First-principles data

Crystal; Space group; Functional; K_0 [GPa]
Ga4P3F3; Cm; SevenNet-0 (machine-learned potential); 47